DFT results

| formula | symmetry | theory | result |
|---|---|---|---|
| tetragonal SrMg4In8 | I4/mmm, #139 | r2SCAN meta-GGA | unscreened plasma energy of free electrons 6.12 eV; lowest plasmon 11.13 eV; plasmonic quality −ε1/ε2 at 633 nm 0.78; sunlight absorbed by an opaque piece 20 %; daylight through a 10 nm film 14 %; width of hyperbolic range 0.00 eV |
| cubic MgZn3S4 | P-43m, #215 | r2SCAN meta-GGA | energy above hull 19 meV/atom; cohesive energy 3.38 eV/atom; density 3.56 g/cm³ |
| Ba2La3Si3O12F | P63/m | r2SCAN meta-GGA | magnetic moment 0.0 μB/atom |
| monoclinic Sc5AsTe5 | C2/m, #12 | the bands' velocities (r2SCAN, with PBEsol's spin-orbit correction) | plasma energy in r2SCAN, with any correction for spin-orbit coupling 2.97 eV |